According to DFT (r2SCAN), Ga3InPt (P21/m) has an unscreened intraband plasma energy of 5.76 eV, a lowest principal unscreened plasma frequency of 4.15 eV, a lowest plasmon energy of 14.28 eV, a plasmonic quality factor −ε1/ε2 at 633 nm of 0.44, a solar-weighted absorptance of an optically thick sample of 28 % and a light transmittance τv of a 10 nm layer of 12 %.
At the r2SCAN+rVV10 level, La6SbSe2S3 (C2/m) shows an optical dielectric constant (real part, 633 nm) of 0.75 and an imaginary part of the dielectric function at 633 nm of 2.8.
According to r2SCAN+U, WVO5 (Pnma) has a largest atomic magnetic moment of 0.72 μB, a μ0M of 0.00 T and a FM stabilisation energy against the most favourable competing order of -2.1 meV per magnetic atom.
According to r2SCAN+rVV10, BiInPd (Cmcm) has a ρλ along the worst axis of 21.6 ×10⁻¹⁶ Ω m².
According to DFT (r2SCAN), amorphous Co58B27Fe15 (remark: a learned potential made the glass) has a density (d) of 7.948 g cm⁻³, a mean coordination number ⟨r⟩ of 12.085, an average bond distance of 2.381 Å and a formation energy per atom of -0.013 eV per atom.
According to HSE06+BSE, Al2SrGe2O8 (P-3) has an Eb^exc of the direct-exciton ground state of 0.940 eV, an energy of the first bright exciton of 4.910 eV and a n_BSE(589 nm) of 1.701.
At the r2SCAN+rVV10 shifted to the HSE06 gap level, BaAs2S4 (P1) shows an index of refraction at 589 nm for light polarized 46° from the c-axis of 2.42, a refractive index at 589 nm for light polarized almost perpendicular to the bc plane of 2.71 and a n(589 nm) at 34° from the b axis of 2.79.
At the r2SCAN+U shifted to the HSE06 gap level, NiB2S4O16 (C2/c) shows a long-wavelength limit of the optical refractive index n∞ of 1.60, a high-frequency dielectric constant ε∞ of 2.57, a n(589 nm) of 1.61, a long-wavelength refractive-index anisotropy of 0.025, a birefringence at 589 nm of 0.026 and an Abbe number of 81.
According to r2SCAN+rVV10, Na2Ba3PaS6 (C2/m) has a net magnetization of 0.1 μB/atom.
According to TM, a neutral vacant Bi site in Sr2ZnAsBi (Cmc21) (30 atoms per supercell, pure elements as reference) (remark: doubtful: it includes the strain energy of another functional's geometry) has a defect formation energy of 2.8 eV.
According to r2SCAN, with independent particles, Ni4Zr3As4 (Pm) has a film k at 248 nm of 2.16 and a film n at 248 nm of 2.33.
According to DFT (r2SCAN), Sn2CuBa (Cmcm) has a Sn 5p orbital occupancy per atom of 3.2 and a DOS-weighted average of E − EF over occupied Sn 5p states of -2.89 eV.
At the hybrid DFT (HSE06) level, GdTlSe2 (R-3m) shows a calculated smallest direct gap of 1.77 eV and a calculated energy gap including spin-orbit interaction of 1.70 eV.
At the r2SCAN shifted to the HSE06 gap level, CuBiSrOSe2 (P21/m) shows a long-wavelength limit of the optical refractive index n∞ of 2.92, a high-frequency dielectric constant ε∞ of 8.54, a n(589 nm) of 3.43, a long-wavelength refractive-index anisotropy of 0.754, a birefringence at 589 nm of 1.352 and a direct absorption onset at α = 1 μm⁻¹ of 2.00 eV.
According to DFT (r2SCAN), AgAsF6 (P-31c) has an Ag 4d orbital occupancy per atom of 10, a mean energy of the filled silver 4d states measured from the valence band edge of -0.40 eV, an As 4s orbital occupancy per atom of 0.6, a mean energy of the filled arsenic 4s states measured from the valence band edge of -10.90 eV, an As 4p orbital occupancy per atom of 0.9 and a mean energy of the filled arsenic 4p states measured from the valence band edge of -7.14 eV.
According to DFT-PBEsol, a (001)-oriented surface of Ag3Te2 (P-421m) (d_slab = 10.2 Å) has a DOS within ~0.2 eV of EF of 0.605 states/eV per atom.